Calculated properties

Cs₂BaCl₄ (space group I4̄2d, No. 122) | r2SCAN+rVV10 | volumetric mass density: 3.86 g/cc | E_coh: 3.90 eV per atom [measured: Cs2BaCl4 (I-43d): density = 3.75 g/cm³ (Eu-doped)]
alpha-caesium lead iodide | r2SCAN+rVV10 | volumetric mass density: 4.86 g/cc | energy relative to competing phases: 59 meV per atom | E_coh: 2.79 eV per atom
Li5(CN2)N (space group P3m1), no spin | DFT-r2SCAN | volumetric mass density: 1.73 g/cc | E_coh: 3.91 eV per atom
RbK2Fe2S4 (space group Cmcm) | DFT-r2SCAN | volumetric mass density: 2.83 g/cc | E_coh: 3.70 eV per atom
Rh₃TlB₂ (space group R3̄m, No. 166) | r2SCAN+rVV10 | volumetric mass density: 11.07 g/cc | energy relative to competing phases: 34 meV per atom | E_coh: 5.69 eV per atom | Fermi-level density of states: 0.55 per eV per atom
Mn(CN)₂ (space group C2/m, No. 12) | r2SCAN+rVV10 | volumetric mass density: 2.48 g/cc | energy relative to competing phases: 569 meV per atom | E_coh: 5.40 eV per atom
InAl3Se4 (space group R3m) | r2SCAN+rVV10 | volumetric mass density: 4.07 g/cc | energy relative to competing phases: 68 meV per atom | E_coh: 3.85 eV per atom
HfW₄C₅ (space group P6₃/mmc, No. 194) | DFT-r2SCAN | volumetric mass density: 14.87 g/cc | E_coh: 7.79 eV per atom | Fermi-level density of states: 0.25 per eV per atom